DFT results

When ThNiPH [P4/nmm] is calculated with r2SCAN meta-GGA, the volume per atom is 14.4 Å^3/atom.
When Ba2Ag2ZnO2Se2 [No. 139] is calculated with r2SCAN meta-GGA, the stiffness matrix element C11 is 119 GPa, the stiffness matrix element C12 is 70.5 GPa, the stiffness matrix element C13 is 46.0 GPa, the stiffness matrix element C33 is 78.4 GPa, the stiffness matrix element C44 is 37.7 GPa and the stiffness matrix element C66 is 54.4 GPa.
We ran r2SCAN meta-GGA on Pd4Pt3Ag [No. 12] and found that its product of resistivity and electron mean free path along the least favourable axis is 11.9 ×10⁻¹⁶ Ω m² and its spin polarisation of the current is 25 %.
We ran r2SCAN meta-GGA on NbFeCo [No. 74] and found that its product of resistivity and electron mean free path along the least favourable axis is 12.5 ×10⁻¹⁶ Ω m² and its spin polarisation of the current is 7 %.
We ran r²SCAN+rVV10 on NpSe2BrCl [No. 2] and found that its heat of formation is -1.47 eV per atom.
When MgXe2 [No. 129] is calculated with r²SCAN+rVV10, the ε2 at 3 eV excluding the intraband (Drude) term is 3.0 and the ε2 at 5 eV excluding the intraband (Drude) term is 0.14.
We ran r²SCAN with HSE06 band edges on a Ga-on-N antisite (GaN) in beta-GaN (remark: further charges may be stable) and found that its zero-phonon line (ZPL) for electron capture at q = +2 is 1.68 eV, its lattice relaxation energy for electron capture by the +2 charge state is 0.43 eV, its mean phonon energy ħω for electron capture at q = +2 is 53 meV, its lower bound on the Huang–Rhys factor S for electron capture in charge state +2 is 8.1, its classical barrier for nonradiative electron capture in the +2 charge state is 0.92 eV and its emission maximum assuming radiative electron capture by a center of charge +2 is 1.25 eV.
We ran r2SCAN meta-GGA on the pyrite CoS2 (100) surface and found that its work function φ is 4.75 eV.
When a Sb substitutional on Sn (SbSn) in Cu2CdSnTeSe3 [No. 8] (in the growth regime where the defect forms most readily) is calculated with r²SCAN+rVV10 with HSE06 band edges, the formation energy (charge +1, Fermi level at VBM) is 0.42 eV, the formation energy (charge 0, Fermi level at VBM) is 0.85 eV and the formation energy (charge -1, Fermi level at VBM) is 1.69 eV.
When YTaIr2Sb2 [Pmn21] is calculated with r2SCAN meta-GGA, the volume per atom is 21.5 Å^3/atom.
We ran r2SCAN meta-GGA on HfTa2B2 [No. 136] and found that its density is 14.20 g/cm³, its signed distance to the hull of all other phases (positive above) is 58 meV per atom, its cohesion energy is 7.58 eV per atom and its density of states at the Fermi level is 0.41 per eV per atom.
We ran r²SCAN with HSE06 band edges on H at an interstitial site (H_i) in CdCN2 [No. 166] (in the growth regime where the defect forms most readily) and found that its formation energy (charge +1, Fermi level at VBM) is -0.02 eV, its formation energy (charge 0, Fermi level at VBM) is 3.00 eV and its formation energy (charge -1, Fermi level at VBM) is 4.03 eV.